Calculations on MgLa2SiO6 (I4/m, no. 87) (+1.2% (001) biaxial strain) with DFT-r2SCAN yield a lowest optical-branch frequency at the BZ center (negative for an imaginary mode) of -69.12 cm^-1, a mean clamped-ion dielectric constant of 4.367, a directionally averaged long-wavelength refractive index of 2.090 and a birefringence Δn (ne − no) of 0.024.